DFT results

Ge3 Ni5 (Cm) | r²SCAN | total magnetic moment per atom 0.00 μB/atom